Calculated properties

Calculations on the F-43m CdSe(100)/P-4m2 InGaAs2(001) [zincblende (100)] interface, coincidence cell 4 with r2SCAN+rVV10 (remark: not checked against measurements) yield a valence band discontinuity ΔEv (positive if higher in the film) of -0.60 eV and a conduction band discontinuity ΔEc (positive if higher in the film) of 0.08 eV.
Calculations on ScCu2Bi2O4Se2 in I4/mmm, no. 139 with r2SCAN+rVV10 yield a shear modulus μ of 44.8 GPa, an E of 114 GPa, a lateral contraction ratio ν of 0.27, a ρ of 7.75 g/cm^3, a bulk modulus B of 76.6 GPa and a universal anisotropy index A^U of 0.86.
Calculations on AlLaSiO in P6_3mc, no. 186 with HSE06 yield a calculated band gap of 0.95 eV.
Calculations on Ca2Na2F7 in P-4m2, no. 115 with r2SCAN yield a closest Na–F contact distance of 2.19 angstrom, a NN F–F separation of 2.22 angstrom and a closest Ca–F contact distance of 2.33 angstrom.